Computed values

Ca2Ge4Pt3Zr in No. 115
functional: r2SCAN meta-GGA
ρλ figure of merit along the worst transport axis: 68.6 ×10⁻¹⁶ Ω m²

CoHf2Sc in No. 63
functional: r2SCAN meta-GGA
ρλ figure of merit along the worst transport axis: 24.0 ×10⁻¹⁶ Ω m²
spin polarization P of the electric current: 17 %

GaGeLaPd2 in No. 129
functional: r2SCAN meta-GGA
ρλ figure of merit along the worst transport axis: 17.7 ×10⁻¹⁶ Ω m²

CaIrZn3 in No. 63
functional: r2SCAN meta-GGA
ρλ figure of merit along the worst transport axis: 17.3 ×10⁻¹⁶ Ω m²

Te2Ti6Zn in No. 189
functional: r2SCAN meta-GGA
ρλ figure of merit along the worst transport axis: 53.6 ×10⁻¹⁶ Ω m²

AuPtZn in No. 38
functional: r2SCAN meta-GGA
ρλ figure of merit along the worst transport axis: 22.8 ×10⁻¹⁶ Ω m²

C2CuSnTi4 in No. 187
functional: r2SCAN meta-GGA
ρλ figure of merit along the worst transport axis: 26.4 ×10⁻¹⁶ Ω m²
spin polarization P of the electric current: 2 %

Al2Cu7Y3 in No. 166
functional: r2SCAN meta-GGA
ρλ figure of merit along the worst transport axis: 17.0 ×10⁻¹⁶ Ω m²

Ca2MgPt3Ga4 in P-4m2
functional: r2SCAN meta-GGA
ρλ figure of merit along the worst transport axis: 29.9 ×10⁻¹⁶ Ω m²

CaMnNiGe2 in I-4m2
functional: r2SCAN meta-GGA
ρλ figure of merit along the worst transport axis: 38.9 ×10⁻¹⁶ Ω m²

ZrTi3Se8 in R-3m
functional: r²SCAN+rVV10
ρλ figure of merit along the worst transport axis: 638 ×10⁻¹⁶ Ω m²

C3Ca4N2Ni3 in No. 12
functional: r2SCAN meta-GGA
ρλ figure of merit along the worst transport axis: 89.6 ×10⁻¹⁶ Ω m²

CuZn4 in No. 8
functional: r2SCAN meta-GGA
ρλ figure of merit along the worst transport axis: 14.3 ×10⁻¹⁶ Ω m²

AlLaPd2Sn in No. 129
functional: r2SCAN meta-GGA
ρλ figure of merit along the worst transport axis: 46.3 ×10⁻¹⁶ Ω m²

AlHf6Zn in No. 123
functional: r2SCAN meta-GGA
ρλ figure of merit along the worst transport axis: 15.7 ×10⁻¹⁶ Ω m²

Br4Cs2I2Ir in No. 139
functional: r²SCAN+rVV10
ρλ figure of merit along the worst transport axis: 76.0 ×10⁻¹⁶ Ω m²
spin polarization P of the electric current: -100 %

NiFeIrO6 in P-31c
functional: r²SCAN+U
ρλ figure of merit along the worst transport axis: 34.0 ×10⁻¹⁶ Ω m²
spin polarization P of the electric current: 67 %

La6P2NTe3 in C2/m
functional: r²SCAN+rVV10
ρλ figure of merit along the worst transport axis: 53.4 ×10⁻¹⁶ Ω m²

HfIr2Rh in No. 123
functional: r2SCAN meta-GGA
ρλ figure of merit along the worst transport axis: 9.37 ×10⁻¹⁶ Ω m²

Ga2HoNi in No. 63
functional: r2SCAN meta-GGA
ρλ figure of merit along the worst transport axis: 23.3 ×10⁻¹⁶ Ω m²

Hf4In3 in No. 191
functional: r2SCAN meta-GGA
ρλ figure of merit along the worst transport axis: 47.3 ×10⁻¹⁶ Ω m²

Sc2NiAg in P4/mmm
functional: r2SCAN meta-GGA
ρλ figure of merit along the worst transport axis: 9.21 ×10⁻¹⁶ Ω m²

Cu6SiZn2 in No. 12
functional: r2SCAN meta-GGA
ρλ figure of merit along the worst transport axis: 11.2 ×10⁻¹⁶ Ω m²

In2NbPt9 in No. 123
functional: r2SCAN meta-GGA
ρλ figure of merit along the worst transport axis: 28.2 ×10⁻¹⁶ Ω m²

Ge2Sr3Zn3 in No. 63
functional: r2SCAN meta-GGA
ρλ figure of merit along the worst transport axis: 81.4 ×10⁻¹⁶ Ω m²

HfNiPdRh in No. 47
functional: r2SCAN meta-GGA
ρλ figure of merit along the worst transport axis: 16.2 ×10⁻¹⁶ Ω m²
spin polarization P of the electric current: -16 %

In2PdTi3 in No. 123
functional: r2SCAN meta-GGA
ρλ figure of merit along the worst transport axis: 75.8 ×10⁻¹⁶ Ω m²

LaRh2GaGe in I4mm
functional: r2SCAN meta-GGA
ρλ figure of merit along the worst transport axis: 23.4 ×10⁻¹⁶ Ω m²

Ag4AuZn3 in Pmm2
functional: r2SCAN meta-GGA
ρλ figure of merit along the worst transport axis: 11.7 ×10⁻¹⁶ Ω m²

Rh2Sc3Si4 in No. 12
functional: r2SCAN meta-GGA
ρλ figure of merit along the worst transport axis: 47.4 ×10⁻¹⁶ Ω m²

Ge2MgRh2Sr in No. 99
functional: r2SCAN meta-GGA
ρλ figure of merit along the worst transport axis: 22.4 ×10⁻¹⁶ Ω m²

BaYPdS3 in Cmcm
functional: r2SCAN meta-GGA
ρλ figure of merit along the worst transport axis: 78.4 ×10⁻¹⁶ Ω m²